Simulation summary

cubic HgMg3Se4 (P-43m, no. 215) was studied in r2SCAN and r2SCAN+rVV10, where its static dielectric constant equals 9. tetragonal Rh4Ni4Co (I4/mmm, no. 139) was studied in DFT (r2SCAN), where its N_3d(EF) of Co in states/(eV·Co atom) equals 0.56, its N_3d(EF) of Ni in states/(eV·Ni atom) equals 1.08 and its N_4d(EF) of Rh in states/(eV·Rh atom) equals 0.97. Within DFT (r2SCAN), ThSi2-type YSi2 (I41/amd) is found to have an average on-site force constant of Y of 84 N/m and an average on-site force constant of Si of 132 N/m. Within DFT (r2SCAN), K3Au5Tl (Imma) is found to have an electron occupation of the 6p subshell per thallium atom of 2.3 and an occupied Tl 6p band center relative to the Fermi level of -1.99 eV. Within r2SCAN+rVV10, Ni3Se2(10-11) (R32)/BaS(100) (Fm-3m) is found to have a shortest interatomic distance across the interface of 2.15 angstrom and an interfacial dipole of 1.35 eV. An Al_Mg-Ga_Mg pair in periclase (MgO) was studied in hybrid DFT (HSE06) (remark: shallow levels aren't counted), where its most positive stable charge state equals 2 e and its minimum stable charge equals 0 e. Within DFT (r2SCAN), rhombohedral GaPtMg2O6 (R3, no. 146) is found to have a net magnetic moment μ of 0.1 μ_B/atom. F on O's site next to Sr on La's site in hexagonal La2O3 (P-3m1) was studied in hybrid DFT (HSE06), where its (+/0) charge transition level above the VBM equals 0.38 eV, its (+/0) charge transition level below the CBM equals 4.93 eV, its (0/2-) charge transition level above the VBM equals 5.15 eV and its (0/2-) charge transition level below the CBM equals 0.16 eV. trigonal NiTlNaF6 (P-31c, no. 163) was studied in r2SCAN+U, where its effective mass of electrons equals 0.79 mₑ. As4SeO7 (P-1) was studied in rev-vdW-DF2 (remark: doubtful), where its effective mass of electrons equals 1.32 mₑ. P on S's site in Zn2Ga2S5 (C2) was studied in the study of a defect (r2SCAN, against HSE06's band edges), where its E_f(defect) at EF = (EV + EC)/2 for the most favorable chemical potentials equals 1.16 eV. Mobile holes (h⁺) in rhombohedral Ga7S10 (R32, no. 155) was studied in HSE06 + SOC (remark: The holes are so heavy that they may hop rather than move in bands, which the calculation assumes), where its maximum power factor divided by relaxation time at 300 K equals 4.7 ×10¹⁰ W/(m K² s), its maximum power factor divided by relaxation time at 600 K equals 9.0 ×10¹⁰ W/(m K² s) and its maximum power factor divided by relaxation time at 900 K equals 13 ×10¹⁰ W/(m K² s). monoclinic Al9Ir3Ba2 (C2/c, no. 15) was studied in DFT (r2SCAN), where its heat of formation equals -0.6 eV per atom. Within hybrid DFT (HSE06), triclinic Y2As4O9 (P-1, no. 2) is found to have a computed smallest direct gap of 4.48 eV and a computed band gap including spin-orbit coupling of 4.38 eV. tetragonal In4SbPBi2 (I-4, no. 82) was studied in BLYP, where its volume per atom equals 38 Å^3/atom. orthorhombic Sn9In2Ba3 (Immm, no. 71) was studied in DFT (r2SCAN) (remark: elastically unstable), where its elastic modulus c11 equals 45.1 GPa, its elastic modulus c12 equals 35.2 GPa, its elastic modulus c13 equals 32.6 GPa, its elastic modulus c22 equals 53.4 GPa, its elastic modulus c23 equals 28.7 GPa and its elastic modulus c33 equals 40.7 GPa.